DFT results

Q: What does r2SCAN+rVV10 give for NaLiNb2Te4 (Pnnm)?
A: The volume of the conventional unit cell is 384.2 Å³ and the number of atoms in the cell is 16.

Q: What does PET-MAD-S 1.6 (machine-learned potential) give for SrRh2SiGe (P4/nmm)?
A: The cell volume V (10 atoms) is 180.3 Å³.

Task: estimate the r2SCAN result for Y3MgN (R-3c).
Answer: unit cell volume (hexagonal axes, 30 atoms) 695.4 Å³

Q: What does r2SCAN+rVV10 give for AlNO₄ (P-1, triclinic)?
A: The cell volume (72 atoms) is 812.2 Å³.

Q: What does PBEsol give for Fe₃Ni₃Pt (I4mm, tetragonal)?
A: The cell volume (14 atoms) is 162.2 Å³.

Q: What does r2SCAN give for Zr₂TcAl₃ (P6₃/mmc, hexagonal)?
A: The volume of the conventional unit cell is 208.6 Å³, the number of formula units Z is 2 and the volume per atom is 17.38 Å³.

Task: estimate the PET-OMat-S (machine-learned potential) result for NiAlAs (F-43m, cubic).
Answer: unit-cell volume (12 atoms) 182.7 Å³

Task: estimate the PBEsol result for Cs₃MnO₄ (I-42m, tetragonal).
Answer: unit cell volume (Z = 2) 371.0 Å³ and volume per atom 23.19 Å³

Task: estimate the r2SCAN result for Sr₂InTaO₆ (C2/m, monoclinic).
Answer: cell volume V 270.3 Å³, number of atoms in the cell 20 and volume per atom 13.52 Å³

Q: What does LDA give for rock-salt LaN?
A: The unit-cell volume (Z = 4) is 143.8 Å³.

Q: What does PBE+D3(BJ) give for Sn3S2Se4 (C2/m)?
A: The unit-cell volume (18 atoms) is 441.7 Å³.

Q: What does PBEsol give for Na6H4IBr (C2/m)?
A: The unit cell volume is 469.7 Å³ and the number of formula units Z is 2.

Q: What does MACE-MPA-0 (machine-learned potential) give for MoNi4 (I4/m)?
A: The cell volume V (Z = 2) is 117.7 Å³.

Task: estimate the SOGGA result for Au₂InAl₃ (P-4m2, tetragonal).
Answer: volume of the conventional unit cell 114.6 Å³ and number of formula units Z 1

Task: estimate the r2SCAN result for Gd₆TcO₁₂ (R-3, rhombohedral).
Answer: unit cell volume (hexagonal axes, 57 atoms) 799.1 Å³

Q: What does PW91 give for Mn3Si (Pm-3m)?
A: The volume of the conventional unit cell is 46.53 Å³, the number of formula units Z is 1 and the volume per atom is 11.63 Å³.

Q: What does PBE+D3(BJ) give for InGaTe₂ (P-6m2, hexagonal)?
A: The volume of the unit cell is 259.2 Å³ and the number of formula units Z is 2.

Task: estimate the PET-OMat-S (machine-learned potential) result for La₅As₄Bi (I4/mmm, tetragonal).
Answer: conventional cell volume 623.7 Å³, number of atoms in the cell 20 and volume per atom 31.18 Å³

Q: What does r2SCAN give for Ca₂PdSnO₆ (P2₁/m, monoclinic)?
A: The cell volume V is 236.0 Å³ and the number of atoms in the cell is 20.

Q: What does PBEsol give for LaAu4 (I4/mmm)?
A: The unit cell volume is 209.5 Å³ and the number of atoms in the cell is 10.

Q: What does r2SCAN+rVV10 give for KInSe₂ (R-3m, rhombohedral)?
A: The cell volume (hexagonal axes) is 322.3 Å³, the number of formula units Z is 3 and the volume per atom is 26.86 Å³.

Task: estimate the r2SCAN result for TaW₄ (I4/mmm, tetragonal).
Answer: unit cell volume (Z = 2) 162.7 Å³ and volume per atom 16.27 Å³

Q: What does r2SCAN give for Zr7Ir2Te2 (Imm2)?
A: The volume of the conventional unit cell is 488.8 Å³ and the number of atoms in the cell is 22.

Task: estimate the PBEsol result for Co₃RuNi₄Si₄ (Cm, monoclinic).
Answer: volume of the unit cell 521.0 Å³, number of atoms in the cell 48 and volume per atom 10.85 Å³

Task: estimate the PBEsol result for La₂AsBi (P4/mmm, tetragonal).
Answer: unit cell volume (Z = 1) 127.7 Å³

Q: What does rev-vdW-DF2 give for TlSbTe2 (R-3m)?
A: The volume of the conventional unit cell (hexagonal axes) is 405.7 Å³, the number of atoms in the cell is 12 and the volume per atom is 33.81 Å³.

Task: estimate the r2SCAN+rVV10 result for SrSnF₄ (P4/nmm, tetragonal).
Answer: cell volume 183.8 Å³ and number of atoms in the cell 12

Q: What does r2SCAN give for Li₃Ti₃Ta₅Ir₈Si₈ (R3m, rhombohedral)?
A: The volume of the unit cell (hexagonal axes) is 1254 Å³, the number of formula units Z is 3 and the volume per atom is 15.48 Å³.

Task: estimate the r2SCAN+rVV10 result for LaMgGaTe₄ (I222, orthorhombic).
Answer: conventional cell volume (Z = 2) 442.0 Å³

Q: What does GFN1-xTB (tight binding) give for InGa₂SbN₄ (P-42m, tetragonal)?
A: The cell volume (8 atoms) is 112.9 Å³.

Task: estimate the LDA result for Ag₂CdGeS₃Se (Cm, monoclinic).
Answer: unit-cell volume (16 atoms) 359.3 Å³

Q: What does r2SCAN+rVV10 give for Ge₂SiS₆ (C2/c, monoclinic)?
A: The unit cell volume is 1745 Å³ and the number of atoms in the cell is 72.